Simulation summary

Calculations on Sc5Cu4Zn (P4/mmm) with DFT-r2SCAN yield an interband imaginary permittivity ε″ at 3 eV of 8.7 and an interband imaginary permittivity ε″ at 5 eV of 8.7.
Calculations on Y2ThRu3 (P-3m1) with DFT-r2SCAN yield a volume of 20 Å^3/atom.
Calculations on TiRu2AgAl2 (Cmmm) with optB88-vdW yield a density of states N(E) averaged over approximately EF ± 0.2 eV of 0.553 states/eV per atom.
Calculations on the AlAs1−xSbx (x = 0.125)/GaAs interface, coherently strained to (110)-oriented GaAs with HSE06+SOC yield a conduction band lineup (GaAs measured from AlAs0.875Sb0.125) of -0.026 eV, a valence band lineup (AlAs0.875Sb0.125 measured from GaAs) of -0.268 eV, a theoretical bandgap of AlAs0.875Sb0.125 of 1.599 eV and a theoretical bandgap of GaAs of 1.304 eV.